Computed values

Be$_2$CdSe$_3$ (space group Fdd2, orthorhombic) by hybrid DFT (HSE06) → total spin moment per formula unit 0.00 μB
Cd$_2$Se$_3$Zn (space group Pnma, orthorhombic) by r2SCAN+rVV10 → magnetic moment 0.00 μB per formula unit
Ti9C2O4 (space group P-3c1) by DFT (r2SCAN) → net magnetic moment 0.00 μB per formula unit
scandium orthotantalate (ScTaO$_4$) (space group Cmmm, orthorhombic) by r2SCAN+U → net magnetic moment 0.00 μB per formula unit
HfLaO$_6$Ta (space group Pna2$_1$, orthorhombic) by r2SCAN+rVV10 → net magnetisation per formula unit 0.00 μ_B
ClCuLaO$_7$Sb$_2$ (space group P4/mmm, tetragonal) by hybrid DFT (HSE06) (remark: another spin order may be lower) → total spin moment 1.03 μB per formula unit
C14 Al$_2$Hf (space group P6$_3$/mmc, hexagonal) by DFT (r2SCAN) → total spin moment per formula unit 0.00 μB
Cr$_3$MnNb$_2$ (space group P6$_3$/mmc, hexagonal) by DFT (r2SCAN) → total magnetic moment per formula unit 0.00 μB
AuBiO$_2$ (space group C2/c, monoclinic) by hybrid DFT (HSE06) → total magnetic moment 0.00 μB per formula unit
Lu$_2$O$_6$ZnZr (space group P$\bar{4}$m2, tetragonal) by hybrid DFT (HSE06) → total magnetic moment 0.00 μB per formula unit
LaRhSn (space group P$\bar{6}$2m, hexagonal) by DFT (PBE) → magnetic moment 0.00 μB/formula unit
Cu2GaAlSe4 (space group I-4) by r2SCAN+rVV10 → magnetic moment 0.00 μB/formula unit